1. WPd3 [Pmmn, #59]: EAM (force field) volume of the conventional unit cell 126.4 Å³, number of atoms in the cell 8
2. RbScHgBr6 [P312, #149]: PET-OMAD-S (machine-learned potential) unit cell volume (9 atoms) 323.1 Å³
3. LaAu5Zn [I-4m2, #119]: LDA volume of the conventional unit cell (Z = 2) 261.4 Å³
4. TiMn3Si8B48 [P1, #1]: r2SCAN conventional cell volume (Z = 1) 559.8 Å³, volume per atom 9.330 Å³
5. Li3Mn2Nb3O12 [R3]: r2SCAN volume of the unit cell (hexagonal axes) 624.0 Å³, number of formula units Z 3
6. BiSn2Se3Br [Cm]: r²SCAN+rVV10 unit cell volume 432.6 Å³, number of formula units Z 2
7. Sn7Ge6Pb3 [Pm, #6]: LDA unit cell volume 469.8 Å³, number of atoms in the cell 16
8. Ba2FeF6 [I4/mmm, #139]: r2SCAN cell volume V (Z = 2) 274.1 Å³
9. bcc Ta: r2SCAN conventional cell volume 36.10 Å³, number of atoms in the cell 2
10. LiTiOF3 [Cc]: r2SCAN unit cell volume 545.8 Å³, number of formula units Z 8
11. Cd4GeSiO8 [P2/m, #10]: HSE06 volume of the conventional unit cell (14 atoms) 156.8 Å³
12. K2TeOF4 [Cmcm, #63]: PBEsol conventional cell volume (Z = 4) 572.0 Å³